First-principles data

Cu2ScAlO4 [C2/m, no. 12]; MACE-MPA-0+D3(BJ) (machine-learned potential); volume of the conventional unit cell (Z = 2) 182.3 Å³; volume per atom 11.40 Å³
MgAg2ZrSe4 [I-4, no. 82]; hybrid DFT (HSE06); volume of the conventional unit cell (16 atoms) 443.5 Å³
Pd2Cu [I4/mmm]; DFT (r2SCAN); volume of the conventional unit cell (6 atoms) 82.92 Å³
K3Na3HgF8 [R-3m, no. 166]; DFT (r2SCAN); volume of the conventional unit cell (hexagonal axes) 738.5 Å³; number of atoms in the cell 45
Fe8Zn [I4/mmm, no. 139]; DFT (r2SCAN); volume of the conventional unit cell 214.1 Å³; number of atoms in the cell 18
Nb2ZrO6 [Immm, no. 71]; DFT (PBE); volume of the conventional unit cell (Z = 2) 192.0 Å³
SrAg2O2 [I4_1/amd, no. 141]; r2SCAN+D4; volume of the conventional unit cell (20 atoms) 328.8 Å³
V3Ta2NbC6 [P-3m1, no. 164]; PET-OMAD-S (machine-learned potential); volume of the conventional unit cell 118.7 Å³; number of formula units Z 1